First-principles data

Task: estimate the DFT-HSE06 result for orthorhombic Al6 Co2 Pt1 Rh3 [Cmmm, orthorhombic] (remark: doubtful: it includes the strain energy of another functional's geometry).
Answer: mixing energy relative to PtCo₅Al₆ and PtRh₅Al₆ in the Cmmm structure -16.90 meV atom⁻¹